Crystal, Symmetry, Case, Functional, Remark, Result, expt.
Mg5NiO6, "C2/m, No. 12", temperature: 600 K, r2SCAN+U, -, size of cubic forces relative to harmonic forces in per cent for classical thermal motion 19; percentage contribution of four-phonon processes to the scattering of heat-carrying phonons 12, -
zinc-blende AlP, F-43m, -, B3LYP, -, calculated minimum direct energy gap 4.745 eV, "smallest direct gap 3.63 eV (zincblende, 4 K, optical)"
LuAlO3, Imma, "Si substituting for Al, 1 in 8", DFT (PBEsol), -, substitution energy 3.56 eV, -
NaLi2As, "R3m, No. 160", -, DFT (PBEsol), -, calculated E_gap 0.30 eV, -
SiC, "P-6m2, No. 187", under uniaxial strain of -0.5% in the [11-20] direction, r2SCAN+rVV10, -, frequency of the lowest Γ-point optical mode (negative values denote imaginary frequencies) 61.88 cm^-1; orientation-averaged phonon thermal conductivity at room temperature 82.09 W/(m K); basal-plane (⊥ c) lattice thermal conductivity at room temperature 120.8 W/(m K); lattice thermal conductivity parallel to c (300 K) 4.734 W/(m K); average κ_L at room temperature (isotopically pure) 83.88 W/(m K), "unstrained SiC (6H, P63mc): thermal conductivity 490 W/(m K) (single crystal, in the basal plane, 300 K, high purity), thermal conductivity 273 W/(m K) (single crystal, along c, 300 K, semi-insulating); unstrained SiC (hexagonal (listed as wurtzite), P63mc): thermal conductivity 4.9 W/(cm K)"
SrCaAgBi, "F-43m, No. 216", -, MACE-MPA-0 (machine-learned potential), -, frequency of the lowest Γ-point optical mode (negative values denote imaginary frequencies) 59.74 cm^-1, -
Li4BaZn, "Pmma, No. 51", spin-paired calculation, r2SCAN meta-GGA, -, formation energy from the elements -0.03 eV atom⁻¹, -
PbB4O7, "Pmn21, No. 31", "missing boron atom, Wyckoff position 4b at (0.25, 0.82, 0.97), most favourable chemical potential limit for the defect", r2SCAN with HSE06 band edges, further charges may be stable, formation energy E_f of the defect with charge +3 for a Fermi level at the top of the valence band 3.27 eV; formation energy E_f of the defect with charge +2 for a Fermi level at the top of the valence band 3.64 eV; formation energy E_f of the defect with charge +1 for a Fermi level at the top of the valence band 3.62 eV; formation energy E_f of the defect with charge 0 for a Fermi level at the top of the valence band 4.62 eV; formation energy E_f of the defect with charge -1 for a Fermi level at the top of the valence band 5.59 eV; formation energy E_f of the defect with charge -2 for a Fermi level at the top of the valence band 7.27 eV, -
P4/mbm Hf3Si2(111) on R-3m Ti5Al2C3(0001), -, -, r2SCAN+rVV10, -, interfacial work of separation 3.71 J/m2; d_min (film–substrate) 2.41 angstrom; work function difference (Hf3Si2 minus Ti5Al2C3) -0.222 eV, -
double perovskite Cs2NaFeCl6, -, temperature: 300 K, r2SCAN+U+rVV10, -, phonon frequency at which cumulative κ_lat reaches 50% of the total 36 cm^-1; phonon frequency at which cumulative κ_lat reaches 90% of the total 183 cm^-1, -
Sc2Pt3In2, "C2/m, No. 12", -, r2SCAN meta-GGA, -, formation energy from the elements -0.93 eV atom⁻¹, -
CoCu2Al7, P4/mnc, dilute Nb solute, r2SCAN meta-GGA, it replaces Al, heat of solution ΔH_sol at the solubility limit 2.06 eV; volume difference relative to the pure host 2.5 Å³ per solute atom, -
Mg3ZnSe4, P-43m, holes, r2SCAN + spin-orbit coupling, -, (PF/τ)_max (300 K) 9.8 ×10¹⁰ W/(m K² s); (PF/τ)_max (600 K) 32 ×10¹⁰ W/(m K² s); (PF/τ)_max (900 K) 56 ×10¹⁰ W/(m K² s), -
CaZr2TeO8, "Cmmm, No. 65", "biaxial ε_∥ = +1.5%, (001) plane", HSEsol, -, frequency of the lowest Γ-point optical mode (negative values denote imaginary frequencies) 109.4 cm^-1, -
PaAs2(001)/ZnTe(100) stack, -, -, r2SCAN+rVV10, this method failed a lab check: work of separation, interfacial work of separation 0.469 J/m2, -
V2WRu, Fm-3m, -, r2SCAN meta-GGA, -, avg. Bader charge (V) 0.96 e; avg. Bader charge (W) -0.63 e; avg. Bader charge (Ru) -1.28 e, -
FePt2Cr2Te4, "P3m1, No. 156", -, r2SCAN meta-GGA, -, density 7.90 g/cm³; formation energy ΔE_cp relative to the most competing phases 152 meV atom⁻¹; cohesive energy 3.84 eV atom⁻¹; N(E_F) 0.28 per eV per atom, -
ordered In0.5Al0.5Se, "I4/mcm, No. 140", temperature: 600 K, r2SCAN+rVV10, -, median mean free path of heat carriers 3.9 nm; thermal-conductivity-weighted median phonon group velocity 2.3 km s⁻¹; median relaxation time τ of the heat carriers 1.6 ps, -
HfTiPtS6, "Cm, No. 8", -, rVV10, -, formation energy from the elements -1.15 eV atom⁻¹, -
rock-salt TaC, "Fm-3m, No. 225", "yttrium at the tantalum position, on 1 of 16 sublattice sites", HSE06 hybrid DFT, -, density of states N(E) averaged over approximately E_F ± 0.4 eV 0.273 states/eV per atom, -
CaAuGa3, "Cmcm, No. 63", -, r2SCAN meta-GGA, -, mean Bader basin volume V_Bader of Ca 14.3 Å3; mean Bader basin volume V_Bader of Au 27.9 Å3; mean Bader basin volume V_Bader of Ga 18.9 Å3, -
BiScO4, "P2/c, No. 13", -, r2SCAN meta-GGA, -, electron DOS mass m_de 0.44 m_e; 300 K effective density of conduction-band states N_C 7.4e+18 per cm³; energy difference between the first and second conduction bands 1.43 eV; m_h* 3.1 m_e; density of states effective mass of holes 5.5 m_e; N_V (300 K) 3.2e+20 per cm³, -
amorphous Nb50Zr50 oxide, -, -, r2SCAN+rVV10, a learned potential made the glass, "c_v (harmonic, 500 K) 0.561 J/g·K; c_v (harmonic, 600 K) 0.581 J/g·K", -
LuMg2, Cmcm, compare: structure, LDA against the same structure, -, "E − E_ref (LDA, ref: lower-energy structure in the trial report) -10 meV atom⁻¹", -